Ba3Au4In4 (I-43m, #217); r²SCAN; per-atom electron population of the occupied In(5p) states 2.6; barycentre of the filled part of the In 5p band referenced to the Fermi energy -2.46 eV
PdPtAgAu (R3m); r²SCAN; per-atom electron population of the occupied Au(5d) states 9.7; barycentre of the filled part of the Au 5d band referenced to the Fermi energy -4.26 eV
Ba3Cu2Sn7 (Cmmm, #65); r²SCAN; per-atom electron population of the occupied Sn(5p) states 3.0; barycentre of the filled part of the Sn 5p band referenced to the Fermi energy -2.22 eV
ScHf3Zn4 (Pmmm, #47); r²SCAN; per-atom electron population of the occupied Sc(3d) states 2.2; barycentre of the filled part of the Sc 3d band referenced to the Fermi energy -1.57 eV; per-atom electron population of the occupied Hf(5d) states 3.6; barycentre of the filled part of the Hf 5d band referenced to the Fermi energy -1.86 eV; per-atom electron population of the occupied Zn(3d) states 9.9; barycentre of the filled part of the Zn 3d band referenced to the Fermi energy -7.30 eV
Sr2Au2Al (C2/c, #15); r²SCAN; per-atom electron population of the occupied Au(5d) states 9.8; barycentre of the filled part of the Au 5d band referenced to the Fermi energy -4.94 eV; per-atom electron population of the occupied Al(3p) states 2.9; barycentre of the filled part of the Al 3p band referenced to the Fermi energy -2.38 eV
FeSnRuO6 (P42nm, #102); r2SCAN+U; per-atom electron population of the occupied Fe(3d) states 5.6; barycentre of the filled part of the Fe 3d band referenced to the Fermi energy -6.28 eV; per-atom electron population of the occupied Sn(5s) states 0.6; barycentre of the filled part of the Sn 5s band referenced to the Fermi energy -7.29 eV; per-atom electron population of the occupied Sn(5p) states 0.8; barycentre of the filled part of the Sn 5p band referenced to the Fermi energy -4.95 eV
BaCuInF7 (C2/c); r2SCAN+U; per-atom electron population of the occupied In(5p) states 0.5; centre of gravity of the occupied In 5p states with respect to the top of the valence band -3.43 eV; per-atom electron population of the occupied F(2p) states 5.7; centre of gravity of the occupied F 2p states with respect to the top of the valence band -2.22 eV
AgSBr3 (P-1, #2); r2SCAN+rVV10; per-atom electron population of the occupied Ag(4d) states 9.7; barycentre of the filled part of the Ag 4d band referenced to the Fermi energy -3.17 eV; per-atom electron population of the occupied S(3p) states 3.8; per-atom electron population of the occupied Br(4p) states 5.3; barycentre of the filled part of the Br 4p band referenced to the Fermi energy -2.65 eV
La2Ni4RhSb3 (P-4m2, #115); r²SCAN; per-atom electron population of the occupied La(5d) states 2.3; barycentre of the filled part of the La 5d band referenced to the Fermi energy -2.62 eV; per-atom electron population of the occupied La(4f) states 0.2; barycentre of the filled part of the La 4f band referenced to the Fermi energy -1.81 eV; per-atom electron population of the occupied Ni(3d) states 8.9; barycentre of the filled part of the Ni 3d band referenced to the Fermi energy -1.80 eV
Ca2RuO4 (Pbca); r²SCAN; per-atom electron population of the occupied Ru(4d) states 5.9; centre of gravity of the occupied Ru 4d states with respect to the top of the valence band -3.85 eV; per-atom electron population of the occupied O(2p) states 5.1; centre of gravity of the occupied O 2p states with respect to the top of the valence band -3.86 eV
LaIr3AuB (P6/mmm, #191); r²SCAN; per-atom electron population of the occupied Au(5d) states 9.5; barycentre of the filled part of the Au 5d band referenced to the Fermi energy -4.75 eV; per-atom electron population of the occupied B(2p) states 2.5; barycentre of the filled part of the B 2p band referenced to the Fermi energy -4.86 eV
La2CoNi3Si4 (P-4m2, #115); r²SCAN; per-atom electron population of the occupied La(5d) states 2.4; barycentre of the filled part of the La 5d band referenced to the Fermi energy -2.81 eV; per-atom electron population of the occupied La(4f) states 0.2; barycentre of the filled part of the La 4f band referenced to the Fermi energy -2.12 eV; per-atom electron population of the occupied Co(3d) states 7.9; barycentre of the filled part of the Co 3d band referenced to the Fermi energy -2.15 eV
C11H17NO2 (P21); r2SCAN+rVV10; per-atom electron population of the occupied N(2p) states 4.1; centre of gravity of the occupied N 2p states with respect to the top of the valence band -4.44 eV
CaCuZn4 (Pmma, #51); r²SCAN; per-atom electron population of the occupied Cu(3d) states 9.8; barycentre of the filled part of the Cu 3d band referenced to the Fermi energy -3.54 eV; per-atom electron population of the occupied Zn(3d) states 10; barycentre of the filled part of the Zn 3d band referenced to the Fermi energy -7.43 eV
Tl3OAt (P63/mmc, #194); r2SCAN+rVV10; per-atom electron population of the occupied At(6p) states 5.1; centre of gravity of the occupied At 6p states with respect to the top of the valence band -2.00 eV
Sc3ZnIn (Cmcm, #63); r²SCAN; per-atom electron population of the occupied Sc(3d) states 1.9; barycentre of the filled part of the Sc 3d band referenced to the Fermi energy -1.38 eV; per-atom electron population of the occupied Zn(3d) states 10; barycentre of the filled part of the Zn 3d band referenced to the Fermi energy -7.27 eV; per-atom electron population of the occupied In(5s) states 1.3; barycentre of the filled part of the In 5s band referenced to the Fermi energy -6.11 eV
SrTeO4 (P2/c, #13); r²SCAN; per-atom electron population of the occupied Te(5s) states 0.7; centre of gravity of the occupied Te 5s states with respect to the top of the valence band -9.43 eV; per-atom electron population of the occupied Te(5p) states 1.3; centre of gravity of the occupied Te 5p states with respect to the top of the valence band -5.18 eV; per-atom electron population of the occupied O(2p) states 5.1; centre of gravity of the occupied O 2p states with respect to the top of the valence band -2.19 eV
MnAu8In2 (C2/m); r²SCAN; per-atom electron population of the occupied In(5p) states 2.5; barycentre of the filled part of the In 5p band referenced to the Fermi energy -4.18 eV
Li2P3 (C2/m, #12); r²SCAN; per-atom electron population of the occupied P(3p) states 3.8; centre of gravity of the occupied P 3p states with respect to the top of the valence band -3.42 eV
Ba6N3Se (P21/m, #11); r2SCAN+rVV10; per-atom electron population of the occupied Ba(5p) states 5.9; barycentre of the filled part of the Ba 5p band referenced to the Fermi energy -13.52 eV; per-atom electron population of the occupied N(2p) states 4.7; barycentre of the filled part of the N 2p band referenced to the Fermi energy -1.57 eV; per-atom electron population of the occupied Se(4p) states 5.3; barycentre of the filled part of the Se 4p band referenced to the Fermi energy -2.99 eV
CaIrGa4 (Cmcm, #63); r²SCAN; per-atom electron population of the occupied Ir(5d) states 8.2; barycentre of the filled part of the Ir 5d band referenced to the Fermi energy -2.87 eV; per-atom electron population of the occupied Ga(4s) states 1.2; barycentre of the filled part of the Ga 4s band referenced to the Fermi energy -6.21 eV; per-atom electron population of the occupied Ga(4p) states 2.1; barycentre of the filled part of the Ga 4p band referenced to the Fermi energy -3.33 eV
BaMoCoP2 (I-4m2, #119); r²SCAN; per-atom electron population of the occupied P(3p) states 4.0; barycentre of the filled part of the P 3p band referenced to the Fermi energy -3.95 eV
Pd2PtBi (Pmma); r²SCAN; per-atom electron population of the occupied Bi(6p) states 3.0; barycentre of the filled part of the Bi 6p band referenced to the Fermi energy -4.49 eV
NbS (Pnma, #62); r²SCAN; per-atom electron population of the occupied Nb(4d) states 4.3; barycentre of the filled part of the Nb 4d band referenced to the Fermi energy -3.39 eV; per-atom electron population of the occupied S(3p) states 4.4; barycentre of the filled part of the S 3p band referenced to the Fermi energy -5.95 eV
SrNb2O6 (Pbam, #55); r²SCAN; per-atom electron population of the occupied Nb(4d) states 2.5; centre of gravity of the occupied Nb 4d states with respect to the top of the valence band -3.70 eV; per-atom electron population of the occupied O(2p) states 4.9; centre of gravity of the occupied O 2p states with respect to the top of the valence band -2.28 eV
La2Ag3AuSn4 (P-4m2, #115); r²SCAN; per-atom electron population of the occupied Au(5d) states 9.6; barycentre of the filled part of the Au 5d band referenced to the Fermi energy -4.88 eV; per-atom electron population of the occupied Sn(5s) states 1.5; barycentre of the filled part of the Sn 5s band referenced to the Fermi energy -7.56 eV; per-atom electron population of the occupied Sn(5p) states 3.0; barycentre of the filled part of the Sn 5p band referenced to the Fermi energy -2.87 eV
Li2PbMnF6 (R3, #146); r2SCAN+U; per-atom electron population of the occupied Pb(6s) states 1.9; centre of gravity of the occupied Pb 6s states with respect to the top of the valence band -5.14 eV; per-atom electron population of the occupied Pb(6p) states 0.7; centre of gravity of the occupied Pb 6p states with respect to the top of the valence band -4.23 eV; per-atom electron population of the occupied Mn(3d) states 5.1; centre of gravity of the occupied Mn 3d states with respect to the top of the valence band -1.48 eV
Cu2S2O7 (C2/c, #15); r²SCAN; per-atom electron population of the occupied Cu(3d) states 9.7; centre of gravity of the occupied Cu 3d states with respect to the top of the valence band -0.83 eV; per-atom electron population of the occupied S(3p) states 1.2; centre of gravity of the occupied S 3p states with respect to the top of the valence band -8.72 eV; per-atom electron population of the occupied O(2p) states 4.7; centre of gravity of the occupied O 2p states with respect to the top of the valence band -5.85 eV
Y2CoRhAl4 (Amm2, #38); r²SCAN; per-atom electron population of the occupied Y(4d) states 2.1; barycentre of the filled part of the Y 4d band referenced to the Fermi energy -2.31 eV; per-atom electron population of the occupied Co(3d) states 8.0; barycentre of the filled part of the Co 3d band referenced to the Fermi energy -1.39 eV; per-atom electron population of the occupied Rh(4d) states 8.5; barycentre of the filled part of the Rh 4d band referenced to the Fermi energy -2.93 eV
K3NaAg2Sb2 (Pm); r2SCAN+rVV10; per-atom electron population of the occupied Sb(5p) states 4.5; centre of gravity of the occupied Sb 5p states with respect to the top of the valence band -1.00 eV
KDyP4O12 (C2/c); r²SCAN; per-atom electron population of the occupied O(2p) states 5.0; centre of gravity of the occupied O 2p states with respect to the top of the valence band -2.89 eV
BiCrO3 (Pnma, #62); r2SCAN+U; per-atom electron population of the occupied Bi(6s) states 1.8; centre of gravity of the occupied Bi 6s states with respect to the top of the valence band -8.87 eV; per-atom electron population of the occupied Bi(6p) states 1.3; centre of gravity of the occupied Bi 6p states with respect to the top of the valence band -4.60 eV; per-atom electron population of the occupied Cr(3d) states 4.1; centre of gravity of the occupied Cr 3d states with respect to the top of the valence band -2.58 eV